[r2SCAN+rVV10] a-Zr-Ta-Ti-Al-O (cation ratio Zr:Ta:Ti:Al = 50:19:17:14) (remark: a learned potential made the glass): Cahill-Pohl minimum thermal conductivity at 300 K = 1.1 W/(m·K), Cahill-Pohl minimum thermal conductivity at high temperature = 1.2 W/(m·K), longitudinal speed of sound = 5.65 km s⁻¹, transverse sound velocity = 2.97 km s⁻¹
[HSE06] ThCr2Si2-type SrCo2Si2 (I4/mmm): volume = 16.3 A^3/atom
[r²SCAN] inverse spinel Mg2SnO4 (Imma): theoretical lowest direct bandgap including spin-orbit interaction = 3.46 eV
[r2SCAN with HSE06 band edges] monoclinic YCuTeS (P2_1/c, No. 14), Cu(Y) (remark: further charges may be stable): (-1/-2) level relative to the valence band maximum = 0.12 eV, (-1/-2) level's depth below the conduction band minimum = 1.01 eV